Nb6FeAl (space group Pm-3); r2SCAN meta-GGA; G 80.8 GPa; elastic modulus 209 GPa; Poisson's ratio (μ) 0.29; crystallographic density D_x 7.83 g/cm3; B 170 GPa; universal elastic anisotropy (A_U) 0.44